Computed values

Ti₃Co₂Rh in No. 123 by DFT (r2SCAN) → per-atom electron population of the occupied Ti(3d) states 2.9, centre of gravity of the occupied Ti 3d states with respect to the Fermi energy -2.48 eV, per-atom electron population of the occupied Co(3d) states 7.8, centre of gravity of the occupied Co 3d states with respect to the Fermi energy -2.76 eV, per-atom electron population of the occupied Rh(4d) states 8.3, centre of gravity of the occupied Rh 4d states with respect to the Fermi energy -3.71 eV
La2Pt6SnSi in Pmmn by DFT (r2SCAN) → per-atom electron population of the occupied Sn(5s) states 1.4, centre of gravity of the occupied Sn 5s states with respect to the Fermi energy -8.26 eV, per-atom electron population of the occupied Sn(5p) states 2.8, centre of gravity of the occupied Sn 5p states with respect to the Fermi energy -3.56 eV, per-atom electron population of the occupied Si(3p) states 2.8, centre of gravity of the occupied Si 3p states with respect to the Fermi energy -4.43 eV
Sc₆FeS₂ in No. 189 by DFT (r2SCAN) → per-atom electron population of the occupied Sc(3d) states 2.0, centre of gravity of the occupied Sc 3d states with respect to the Fermi energy -1.57 eV, per-atom electron population of the occupied Fe(3d) states 6.9, centre of gravity of the occupied Fe 3d states with respect to the Fermi energy -2.36 eV, per-atom electron population of the occupied S(3p) states 4.8, centre of gravity of the occupied S 3p states with respect to the Fermi energy -5.42 eV
Y₂Fe₃Al in No. 194 by DFT (r2SCAN) → per-atom electron population of the occupied Y(4d) states 2.3, centre of gravity of the occupied Y 4d states with respect to the Fermi energy -1.71 eV, per-atom electron population of the occupied Fe(3d) states 6.7, centre of gravity of the occupied Fe 3d states with respect to the Fermi energy -2.16 eV, per-atom electron population of the occupied Al(3p) states 2.6, centre of gravity of the occupied Al 3p states with respect to the Fermi energy -2.28 eV
C₄H₁₀BN₃ in No. 14 by r2SCAN+rVV10 → per-atom electron population of the occupied N(2p) states 3.1, occupied N 2p band center relative to the valence band maximum -4.51 eV
V2MoAl in P4/mmm by DFT (r2SCAN) → per-atom electron population of the occupied V(3d) states 3.9, centre of gravity of the occupied V 3d states with respect to the Fermi energy -1.86 eV, per-atom electron population of the occupied Mo(4d) states 5.4, centre of gravity of the occupied Mo 4d states with respect to the Fermi energy -2.42 eV, per-atom electron population of the occupied Al(3p) states 2.5, centre of gravity of the occupied Al 3p states with respect to the Fermi energy -2.97 eV
Y₂Pd₂Si₃ in No. 63 by DFT (r2SCAN) → per-atom electron population of the occupied Y(4d) states 2.2, centre of gravity of the occupied Y 4d states with respect to the Fermi energy -2.71 eV, per-atom electron population of the occupied Pd(4d) states 9.2, centre of gravity of the occupied Pd 4d states with respect to the Fermi energy -3.85 eV, per-atom electron population of the occupied Si(3p) states 2.9, centre of gravity of the occupied Si 3p states with respect to the Fermi energy -3.47 eV
Mo₄Fe₂₅ in No. 217 by DFT (r2SCAN) → per-atom electron population of the occupied Mo(4d) states 5.4, centre of gravity of the occupied Mo 4d states with respect to the Fermi energy -2.83 eV, per-atom electron population of the occupied Fe(3d) states 6.7, centre of gravity of the occupied Fe 3d states with respect to the Fermi energy -2.64 eV
Sc₂Te₃ in No. 2 by r2SCAN+rVV10 → per-atom electron population of the occupied Sc(3d) states 1.7, occupied Sc 3d band center relative to the valence band maximum -2.56 eV, per-atom electron population of the occupied Te(5s) states 1.8, occupied Te 5s band center relative to the valence band maximum -11.03 eV, per-atom electron population of the occupied Te(5p) states 4.6, occupied Te 5p band center relative to the valence band maximum -2.61 eV
LaYZnIn in No. 216 by DFT (r2SCAN) → per-atom electron population of the occupied La(5d) states 2.6, centre of gravity of the occupied La 5d states with respect to the Fermi energy -1.80 eV, per-atom electron population of the occupied La(4f) states 0.1, centre of gravity of the occupied La 4f states with respect to the Fermi energy -0.92 eV, per-atom electron population of the occupied Y(4d) states 2.0, centre of gravity of the occupied Y 4d states with respect to the Fermi energy -1.59 eV
CH₉Cl₂N₅ in No. 14 by r2SCAN+rVV10 → per-atom electron population of the occupied Cl(3p) states 5.7, occupied Cl 3p band center relative to the valence band maximum -0.84 eV
Ni₂AuAl in No. 59 by DFT (r2SCAN) → per-atom electron population of the occupied Ni(3d) states 8.9, centre of gravity of the occupied Ni 3d states with respect to the Fermi energy -1.59 eV, per-atom electron population of the occupied Au(5d) states 9.6, centre of gravity of the occupied Au 5d states with respect to the Fermi energy -5.61 eV, per-atom electron population of the occupied Al(3p) states 2.5, centre of gravity of the occupied Al 3p states with respect to the Fermi energy -4.26 eV
Hf₃MnNi₁₂ in No. 123 by DFT (r2SCAN) → per-atom electron population of the occupied Hf(5d) states 3.3, centre of gravity of the occupied Hf 5d states with respect to the Fermi energy -3.34 eV, per-atom electron population of the occupied Mn(3d) states 5.6, centre of gravity of the occupied Mn 3d states with respect to the Fermi energy -2.68 eV, per-atom electron population of the occupied Ni(3d) states 8.9, centre of gravity of the occupied Ni 3d states with respect to the Fermi energy -2.12 eV
PaSnN in No. 129 by DFT (r2SCAN) → per-atom electron population of the occupied Sn(5p) states 2.5, centre of gravity of the occupied Sn 5p states with respect to the Fermi energy -2.48 eV, per-atom electron population of the occupied N(2p) states 3.7, centre of gravity of the occupied N 2p states with respect to the Fermi energy -4.34 eV
pyroxene CaZnGe₂O₆ by DFT (r2SCAN) → per-atom electron population of the occupied O(2p) states 5.1, occupied O 2p band center relative to the valence band maximum -2.64 eV
Ti₅NiIr₄ in No. 123 by DFT (r2SCAN) → per-atom electron population of the occupied Ti(3d) states 2.8, centre of gravity of the occupied Ti 3d states with respect to the Fermi energy -2.79 eV, per-atom electron population of the occupied Ni(3d) states 8.8, centre of gravity of the occupied Ni 3d states with respect to the Fermi energy -2.49 eV, per-atom electron population of the occupied Ir(5d) states 8.0, centre of gravity of the occupied Ir 5d states with respect to the Fermi energy -3.72 eV
TaV₂Se₂S₄ in No. 156 by r2SCAN+rVV10 → per-atom electron population of the occupied Ta(5d) states 4.0, per-atom electron population of the occupied V(3d) states 3.7, centre of gravity of the occupied V 3d states with respect to the Fermi energy -2.71 eV, per-atom electron population of the occupied Se(4p) states 4.3, centre of gravity of the occupied Se 4p states with respect to the Fermi energy -3.07 eV, per-atom electron population of the occupied S(3p) states 4.4
Ca₆Bi₂AsP in No. 14 by r2SCAN+rVV10 → per-atom electron population of the occupied Bi(6s) states 1.8, occupied Bi 6s band center relative to the valence band maximum -9.70 eV, per-atom electron population of the occupied Bi(6p) states 4.9, occupied Bi 6p band center relative to the valence band maximum -1.08 eV, per-atom electron population of the occupied As(4s) states 1.8, occupied As 4s band center relative to the valence band maximum -9.56 eV
CsMg₃ZnP₃ in No. 25 by DFT (r2SCAN) → per-atom electron population of the occupied Cs(5p) states 6.0, occupied Cs 5p band center relative to the valence band maximum -8.41 eV, per-atom electron population of the occupied Zn(3d) states 10, occupied Zn 3d band center relative to the valence band maximum -6.76 eV, per-atom electron population of the occupied P(3p) states 4.9, occupied P 3p band center relative to the valence band maximum -1.72 eV
CaUBr₆ in No. 15 by r2SCAN+rVV10 → per-atom electron population of the occupied U(6d) states 2.2, per-atom electron population of the occupied U(5f) states 2.8, occupied U 5f band center relative to the valence band maximum -0.78 eV, per-atom electron population of the occupied Br(4p) states 5.4, occupied Br 4p band center relative to the valence band maximum -2.56 eV
Ag2NiTi2Se6 in P-31m by DFT (r2SCAN) → per-atom electron population of the occupied Se(4p) states 4.7, occupied Se 4p band center relative to the valence band maximum -3.26 eV
Ca2Pd4SnSi3 in P-4m2 by DFT (r2SCAN) → per-atom electron population of the occupied Pd(4d) states 9.3, centre of gravity of the occupied Pd 4d states with respect to the Fermi energy -3.89 eV, per-atom electron population of the occupied Sn(5s) states 1.4, centre of gravity of the occupied Sn 5s states with respect to the Fermi energy -7.88 eV, per-atom electron population of the occupied Sn(5p) states 2.9, centre of gravity of the occupied Sn 5p states with respect to the Fermi energy -3.52 eV
BaMg₂PdGa in No. 123 by DFT (r2SCAN) → per-atom electron population of the occupied Ba(5p) states 6.0, centre of gravity of the occupied Ba 5p states with respect to the Fermi energy -14.13 eV, per-atom electron population of the occupied Pd(4d) states 9.5, centre of gravity of the occupied Pd 4d states with respect to the Fermi energy -3.84 eV, per-atom electron population of the occupied Ga(4s) states 1.5, centre of gravity of the occupied Ga 4s states with respect to the Fermi energy -6.19 eV
Ta₂Fe₃Pt in No. 194 by DFT (r2SCAN) → per-atom electron population of the occupied Ta(5d) states 4.1, centre of gravity of the occupied Ta 5d states with respect to the Fermi energy -2.40 eV, per-atom electron population of the occupied Fe(3d) states 6.7, centre of gravity of the occupied Fe 3d states with respect to the Fermi energy -2.92 eV, per-atom electron population of the occupied Pt(5d) states 8.8, centre of gravity of the occupied Pt 5d states with respect to the Fermi energy -4.79 eV
ScNi₃Ge₂ in No. 191 by DFT (r2SCAN) → per-atom electron population of the occupied Ge(4p) states 3.1, centre of gravity of the occupied Ge 4p states with respect to the Fermi energy -4.41 eV
NaAg2CeCl8 in P2/m by r2SCAN+rVV10 → per-atom electron population of the occupied Ag(4d) states 9.7, occupied Ag 4d band center relative to the valence band maximum -2.64 eV, per-atom electron population of the occupied Ce(5d) states 1.9, per-atom electron population of the occupied Ce(4f) states 1.0, occupied Ce 4f band center relative to the valence band maximum -1.77 eV, per-atom electron population of the occupied Cl(3p) states 5.4
Mg₂AgGa₅ in No. 139 by DFT (r2SCAN) → per-atom electron population of the occupied Ag(4d) states 9.8, centre of gravity of the occupied Ag 4d states with respect to the Fermi energy -5.30 eV, per-atom electron population of the occupied Ga(4s) states 1.4, centre of gravity of the occupied Ga 4s states with respect to the Fermi energy -5.74 eV, per-atom electron population of the occupied Ga(4p) states 2.3, centre of gravity of the occupied Ga 4p states with respect to the Fermi energy -3.66 eV
La₂YIr₄Ge₃ in No. 115 by DFT (r2SCAN) → per-atom electron population of the occupied Ir(5d) states 8.1, centre of gravity of the occupied Ir 5d states with respect to the Fermi energy -2.79 eV, per-atom electron population of the occupied Ge(4s) states 1.4, centre of gravity of the occupied Ge 4s states with respect to the Fermi energy -9.38 eV, per-atom electron population of the occupied Ge(4p) states 2.8, centre of gravity of the occupied Ge 4p states with respect to the Fermi energy -3.70 eV
Gd₆IrO₁₂ in No. 148 by DFT (r2SCAN) → per-atom electron population of the occupied Gd(5d) states 1.2, occupied Gd 5d band center relative to the valence band maximum -2.50 eV, per-atom electron population of the occupied Gd(4f) states 7.1, occupied Gd 4f band center relative to the valence band maximum -2.23 eV, per-atom electron population of the occupied Ir(5d) states 6.0, occupied Ir 5d band center relative to the valence band maximum -4.76 eV
TaCoNiGa in No. 216 by DFT (r2SCAN) → per-atom electron population of the occupied Ga(4s) states 1.1, centre of gravity of the occupied Ga 4s states with respect to the Fermi energy -8.28 eV, per-atom electron population of the occupied Ga(4p) states 2.7, centre of gravity of the occupied Ga 4p states with respect to the Fermi energy -4.23 eV
Tl₂AgGaF₆ in No. 225 by DFT (r2SCAN) → per-atom electron population of the occupied Ga(4s) states 0.4, occupied Ga 4s band center relative to the valence band maximum -7.13 eV, per-atom electron population of the occupied Ga(4p) states 0.6, occupied Ga 4p band center relative to the valence band maximum -5.35 eV, per-atom electron population of the occupied F(2p) states 5.6, occupied F 2p band center relative to the valence band maximum -3.78 eV
UIBrF in No. 160 by r2SCAN+rVV10 → per-atom electron population of the occupied U(6d) states 1.3, occupied U 6d band center relative to the valence band maximum -5.06 eV, per-atom electron population of the occupied U(5f) states 3.2, occupied U 5f band center relative to the valence band maximum -0.19 eV, per-atom electron population of the occupied I(5p) states 5.2, occupied I 5p band center relative to the valence band maximum -3.34 eV